NaZnSiO3(OH) in P212121, orthorhombic
functional: r²SCAN
electron Fröhlich coupling constant: 2.62
electron polaron binding energy E$_p$: 161 meV
polaron-renormalized electron effective mass: 0.77 m₀
dimensionless Fröhlich hole–phonon coupling constant: 6.38
effective longitudinal optical phonon frequency: 59 meV

CuAuAl$_2$O$_4$ in #187
functional: r²SCAN
electron Fröhlich coupling constant: 0.722
electron polaron binding energy E$_p$: 57 meV
polaron-renormalized electron effective mass: 0.88 m₀
effective longitudinal optical phonon frequency: 79 meV